Computed values

Crystal & Space group & Theory & Perceptual lightness L* & a* coordinate in CIELAB color space & CIE b* & CIELAB chroma C* \\
\hline
MgCoSi$_3$ & Cmmm, #65 & DFT-r2SCAN & 72 & 3 & 2 & 4 \\